Calculated properties

Hf3 O8 Zr1 [P-1]; r2SCAN meta-GGA; unit cell volume (24 atoms): 236.7 Å³